Computed values

We ran r²SCAN+rVV10 on Zr5Se8 [Cm, no. 8] and found that its DOS at EF is 0.45 per eV per atom.
We ran Boltzmann equation in r²SCAN+rVV10 on K5SnP3 [P21/c] (temperature: 300) and found that its isotropically averaged lattice contribution to the thermal conductivity at 300 K (vdW-corrected r2SCAN) is 0.63 W m-1 K-1, its smallest eigenvalue of the κL tensor at 300 K (r2SCAN-BTE) is 0.53 W m-1 K-1, its κL anisotropy (max/min) at 300 K from the r²SCAN phonon BTE is 1.38, its r2SCAN Boltzmann-equation mean phonon linewidth relative to frequency at 300 K is 4.21 % and its relative coherence contribution to the lattice thermal conductivity at 300 K (BTE, r2SCAN) is 40.58 %.
When a Sb atom occupying a Ge lattice site (SbGe) in barium digermanate [Cmce, no. 64] (site (0, 0.17, 0.82), multiplicity 8, Wyckoff letter f) is calculated with DD-RSH-CAM (remark: further charges may be stable), the transition level (1+/1-) above Ev is 5.14 eV and the transition level (1+/1-) below Ec is 0.37 eV.
We ran r²SCAN shifted to the HSE06 gap on MgZrRuSn [F-43m, no. 216] and found that its coefficient of direct absorption for 589 nm light is 10 per μm and its ideal PCE at 0.5 μm absorber thickness (direct transitions only) is 27.9 %.
When orthorhombic perovskite sodium manganese trifluoride is calculated with r²SCAN+U, the m*h,a is 7.1 m₀ and the c-axis hole mass mh,c is 13 m₀.
We ran r2SCAN on Ca3CuZn3 [C2/m, no. 12] and found that its hyperbolic window width is 0.00 eV and its average interband dielectric loss factor ε″ over the 800–2500 nm band is 38.
When Li6NCl3 [P-3m1, no. 164] is calculated with HSE06+BSE, the electron–hole binding energy of the lowest direct excitonic state is 0.617 eV, the energy of the first bright exciton is 2.861 eV and the n at 589 nm including e–h interaction is 2.043.
When Ba3Bi2 [P-3m1, no. 164] is calculated with rev-vdW-DF2, the formation energy per atom is -0.95 eV per atom.
We ran r2SCAN on MnFe2 [Cmcm, no. 63] and found that its lattice parameter a is 2.445 angstrom, its b-axis length is 12.70 angstrom, its c-axis lattice parameter is 3.870 angstrom, its ρ is 9.205 g/cm^3, its average nearest-neighbor distance is 2.392 angstrom and its min. Mn–1NN distance is 2.391 angstrom.
When holes in NbO2 [P21/c] is calculated with r²SCAN + spin-orbit coupling (remark: The undoped crystal's own electrons and holes change the coefficient by 10 μV/K or more up to 10¹⁹ per cm³ at 600 K and up to 10²⁰ at 900 K, and the second set's often at heavier doping and lower temperature too. Those values, of which some even have their sign reversed, hang on the gap, and on giving electrons and holes the same relaxation time. r2SCAN usually makes a gap too narrow. HSE06 gives these bands a gap of 1.16 eV), the S at carrier concentration 1e+18 cm⁻³ and T = 900 K is -238 μV K⁻¹, the S at carrier concentration 1e+19 cm⁻³ and T = 900 K is -213 μV K⁻¹, the S at carrier concentration 1e+20 cm⁻³ and T = 900 K is 98 μV K⁻¹ and the S at carrier concentration 1e+21 cm⁻³ and T = 900 K is 211 μV K⁻¹.
When HfZr3Rh4 [P4/mmm, no. 123] is calculated with r2SCAN, the number of electrons in occupied 5d states per Hf atom is 2.8, the band center ε_5d − EF of occupied Hf states is -3.37 eV, the number of electrons in occupied 4d states per Zr atom is 2.9, the band center ε_4d − EF of occupied Zr states is -3.00 eV, the number of electrons in occupied 4d states per Rh atom is 8.3 and the band center ε_4d − EF of occupied Rh states is -3.30 eV.
We ran r2SCAN on rocksalt lanthanum phosphide [Fm-3m, no. 225] (temperature: 300) and found that its κph ∥ c (300 K, BTE, r2SCAN) is 13.27 W m-1 K-1.
We ran r²SCAN+rVV10 on YAlSe3 [Ama2, no. 40] (remark: elastically unstable) and found that its elastic stiffness C44 is -5.5 GPa, its elastic stiffness C55 is 25.4 GPa and its elastic stiffness C66 is 11.4 GPa.
When Ce3CCl5 [C2/c] is calculated with r²SCAN+U shifted to the HSE06 gap, the direct optical absorption onset E_onset at 1 μm⁻¹ is 3.31 eV, the computed absorption onset relative to the band gap is 0.10 eV, the direct optical absorption onset E_onset at 10 μm⁻¹ is 4.18 eV, the coefficient of direct absorption for 589 nm light is 0.00 per μm and the ideal PCE at 0.5 μm absorber thickness (direct transitions only) is 1.1 %.
We ran r2SCAN on VWIr3 [P-1, no. 2] and found that its shortest V–Ir bond length is 2.64 angstrom and its shortest W–Ir bond length is 2.66 angstrom.
When GeAsTe3(100) surface [P21/m, no. 11] (Te termination above As) is calculated with r²SCAN+rVV10, the displacement of surface tellurium atoms away from the middle of the slab is -0.18 angstrom.